Compound	Space group	Theory	Remark	Result
MoSi2-type OsAl2	-	HSE06	-	calculated Eg (direct) 2.08 eV
Hg2C2S3I4	P21/c	r2SCAN+rVV10	-	calculated Eg (direct) 1.95 eV; calculated band gap with SOC 1.79 eV
Nd3S2Br5	Pnma	HSE06	4f levels left out	calculated Eg (direct) 3.93 eV; calculated band gap with SOC 3.84 eV
CoGaIO6	P-31c	HSE06	-	calculated Eg (direct) 3.15 eV; calculated band gap with SOC 3.05 eV